The (11-20) facet of ScMoO2 in R-3m (6.0 Å thin film) was studied in GGA-PBEsol, where its E_surf equals 0.39 J m-2.

Ti2GaAl3 in Cmmm was studied in r²SCAN, where its Al 3p electron count per atom (filled states) equals 2.2 and its Al 3p-band center vs. E_F (occupied states) equals -3.63 eV.

Within r²SCAN, Ba3Ca5Cd2 in P1 is found to have an average nearest-neighbor distance around Ba (CN = 2) of 3.562 Å.

Ga7P4Sb3 in R3m was studied in PET-OMAD-S (machine-learned potential), where its frequency of the lowest Γ-point optical mode (negative values denote imaginary frequencies) equals 29.31 cm^-1.